With SG4, we obtain for Ta2TiC3 [Immm, orthorhombic] a cell volume (Z = 2) of 127.4 Å³.

With r²SCAN, we obtain for PON [P1, triclinic] a cell volume V (12 atoms) of 149.5 Å³ and a volume per atom of 12.46 Å³.